Calculated properties

Within PET-MAD-S 1.6 (machine-learned potential), In5AlP4As2 [P3m1] (+0.8% equibiaxial strain in (0001)) is found to have a minimum optical phonon frequency ω_min at the Γ point (imaginary modes negative) of 32.52 cm-1.

Within DFT (r2SCAN), Y3NbRu4 [P4/mmm] is found to have an unscreened plasma frequency of 5.00 eV, a root mean square (RMS) electron velocity on the Fermi surface of 7.09 ×10⁵ m/s, a ρλ of 14.3 ×10⁻¹⁶ Ω m², a smallest intraband plasma frequency of 3.98 eV, a maximum plasma frequency of 5.43 eV and a ρλ along the most favorable axis of 12.1 ×10⁻¹⁶ Ω m².